Simulation summary

- trirutile MgSb2O6: DFT-r2SCAN unit cell volume 201.8 Å³, number of atoms in the cell 18
- YAuSnS3 (Pnma): DFT-r2SCAN unit cell volume (24 atoms) 578.2 Å³
- tetragonal Mg2Sc2Co (No. 139): DFT-PBEsol unit cell volume (Z = 2) 195.6 Å³, volume per atom 19.56 Å³
- orthorhombic K3PtGe4 (No. 59): r2SCAN+rVV10 unit cell volume (Z = 2) 459.2 Å³
- Sn3S5Se (P31m): rVV10 unit cell volume 217.7 Å³, number of formula units Z 1
- LaScO3 (P3m1): PET-OMAD-S (machine-learned potential) (remark: doubtful: it relaxed to a cell whose proportions differ from the given one's by over 8%) unit cell volume 68.76 Å³, number of formula units Z 1, volume per atom 13.75 Å³
- orthorhombic PbSe (No. 63): rev-vdW-DF2 unit cell volume (Z = 4) 229.6 Å³, volume per atom 28.70 Å³
- tetragonal ScInN2 (No. 129): DFT-PBE unit cell volume (8 atoms) 98.21 Å³
- orthorhombic W3Ge (No. 63): DFT-r2SCAN unit cell volume (16 atoms) 266.2 Å³
- K2SnBr4 (C2/m): PET-MAD-S 1.6 (machine-learned potential) unit cell volume (14 atoms) 492.7 Å³, volume per atom 35.19 Å³
- Ta2Nb3Te4 (Cm): DFT-r2SCAN (remark: doubtful: it relaxed to a cell whose proportions differ from the given one's by over 8%) unit cell volume (Z = 2) 428.2 Å³
- orthorhombic CuIr3 (No. 65): r2SCAN+rVV10 unit cell volume (8 atoms) 108.9 Å³, volume per atom 13.61 Å³